Simulation summary

crystal; symmetry; theory; remark; magnetic moment [μB/formula unit]
C₁₂H₁₂F₄CuN₂; #2; HSE06+D3(BJ); another spin order may be lower; 1.00
Cs₃Ru₂I₉; #160; r2SCAN+rVV10; -; 0.00
Fe₄CoNiB₄; #12; DFT (r2SCAN); another spin order may be lower; 11.75
Ni₂Pd₇Te; #12; DFT-PBEsol; the magnetic order is undecided; 2.24
Cs₂Ra₂V₃F₁₂; #148; r2SCAN+rVV10; the magnetic order is undecided; 3.00
Tc₅RuSb; #2; DFT (r2SCAN); -; 0.00
Pt₂CrSe₆; #12; r2SCAN+rVV10; -; 2.6
Na₂FeCl₂F₄; #12; r2SCAN+U; -; 0.00
FeCo₅; #164; DFT (r2SCAN); -; 12.38
CrCo3Si4; R3; DFT-PBEsol; another spin order may be lower; 0.62
La₃Y₂Si₅; #12; DFT (r2SCAN); the magnetic order is undecided; 0.00
Mn₂CoO₆; #12; HSE06+D3(BJ); not the ground state; 7.00